Cu6 Mn1 Ta1 (space group Fm-3m)
functional: r²SCAN
modulus of elasticity in shear: 43 GPa
elastic modulus (E): 118 GPa

Cu1 In1 Mn1 Se3 (space group Cm)
functional: r2SCAN+rVV10
modulus of elasticity in shear: 19.0 GPa
elastic modulus (E): 51.7 GPa
Poisson ratio (ν): 0.36
ρ: 5.35 g/cm³
bulk modulus (K): 60.5 GPa
elastic anisotropy index Aᵁ: 1.0

Mg1 Sc1 Y1 (space group I4mm)
functional: r²SCAN
modulus of elasticity in shear: 24.5 GPa
elastic modulus (E): 62.6 GPa
Poisson ratio (ν): 0.28
ρ: 3.25 g/cm³
bulk modulus (K): 46.3 GPa
elastic anisotropy index Aᵁ: 4.3

LaIr2Zn2 (space group P4/mmm)
functional: r²SCAN
modulus of elasticity in shear: 31.9 GPa
elastic modulus (E): 88.4 GPa
Poisson ratio (ν): 0.39
ρ: 11.5 g/cm³
bulk modulus (K): 125 GPa
elastic anisotropy index Aᵁ: 1.4

Sb2F7 (space group P21/m)
functional: r2SCAN+rVV10
modulus of elasticity in shear: 13 GPa
elastic modulus (E): 33 GPa

BaHg (space group Pm-3m)
functional: r²SCAN
modulus of elasticity in shear: 14.7 GPa
elastic modulus (E): 37.4 GPa
Poisson ratio (ν): 0.27
ρ: 7.77 g/cm³
bulk modulus (K): 26.9 GPa
elastic anisotropy index Aᵁ: 0.05

Fe9 O14 (space group P2$_{1}$/c)
functional: r2SCAN+U
modulus of elasticity in shear: 87 GPa
elastic modulus (E): 228 GPa

Zr6Bi2Sb (space group P-62m)
functional: r²SCAN
modulus of elasticity in shear: 35.9 GPa
elastic modulus (E): 96.9 GPa
Poisson ratio (ν): 0.35
ρ: 8.50 g/cm³
bulk modulus (K): 107 GPa
elastic anisotropy index Aᵁ: 0.40